First-principles data

When LiBeSb (P6$_{3}$mc, No. 186) is calculated with r2SCAN, the isochoric heat capacity (50 K) is 12.9 J/(mol K), the isochoric heat capacity (100 K) is 31.5 J/(mol K), the isochoric heat capacity (200 K) is 54.3 J/(mol K), the isochoric heat capacity (298 K) is 63.9 J/(mol K), the isochoric heat capacity (600 K) is 71.7 J/(mol K) and the isochoric heat capacity (1000 K) is 73.8 J/(mol K).

When La(H2PO2)3 (P-1) is calculated with r2SCAN, the isochoric heat capacity (50 K) is 48 J/(mol K), the isochoric heat capacity (100 K) is 109 J/(mol K), the isochoric heat capacity (200 K) is 168 J/(mol K), the isochoric heat capacity (298 K) is 208 J/(mol K), the isochoric heat capacity (600 K) is 291 J/(mol K) and the isochoric heat capacity (1000 K) is 342 J/(mol K).